Y3FeSn (space group Pm-3m) was studied in BLYP, where its unit cell volume equals 140.1 Å³, its number of atoms in the cell equals 5 and its volume per atom equals 28.02 Å³.
Within SevenNet-0 (machine-learned potential), InScO3 (space group P3m1) is found to have a cell volume of 61.60 Å³ and a number of formula units Z of 1.
Heusler FeCo2Ge (space group Fm-3m) was studied in TM, where its unit cell volume (Z = 4) equals 182.8 Å³ and its volume per atom equals 11.42 Å³.
Within PBE, BaSrCa2F8 (space group P2/m) is found to have a unit cell volume of 192.5 Å³ and a number of formula units Z of 1.
Within PET-OMat-S (machine-learned potential), MgZnSe2 (space group P63mc) is found to have a unit-cell volume of 202.4 Å³ and a number of formula units Z of 2.
NaLaZr2O6 (space group P4/mmm) was studied in MACE-MPA-0 (machine-learned potential), where its unit cell volume equals 143.7 Å³ and its number of formula units Z equals 1.
Within r2SCAN, LiCa4N2F3 (space group C2/m) is found to have a unit cell volume (20 atoms) of 295.6 Å³ and a volume per atom of 14.78 Å³.
Cs2Be2BrCl5 (space group Cm) was studied in PBEsol, where its volume of the conventional unit cell equals 573.7 Å³ and its number of formula units Z equals 2.
FrSiS3 (space group Cc) was studied in r2SCAN+rVV10, where its unit-cell volume equals 1165 Å³ and its number of atoms in the cell equals 40.
Within r2SCAN+rVV10, ScRhSe (space group F-43m) is found to have a volume of the conventional unit cell (Z = 4) of 219.1 Å³ and a volume per atom of 18.26 Å³.
Zr6Zn2AlIn3 (space group I4mm) was studied in PET-OMAD-S (machine-learned potential), where its unit cell volume (24 atoms) equals 471.5 Å³.
Within PBEsol, TiCo (space group P-6m2) is found to have a conventional cell volume (2 atoms) of 25.89 Å³ and a volume per atom of 12.95 Å³.
BiGaO3 (space group Pmc21) was studied in r2SCAN, where its cell volume V equals 132.8 Å³ and its number of atoms in the cell equals 10.
Within r2SCAN+rVV10, Ca2HfNbN4 (space group P2/m) is found to have a volume of the unit cell of 99.30 Å³ and a number of atoms in the cell of 8.
Ba2ThP2 (space group P-3m1) was studied in r2SCAN+rVV10, where its unit-cell volume equals 362.2 Å³, its number of formula units Z equals 2 and its volume per atom equals 36.22 Å³.
BaAu2Zn4 (space group Pnma) was studied in r2SCAN, where its unit cell volume equals 575.7 Å³ and its number of atoms in the cell equals 28.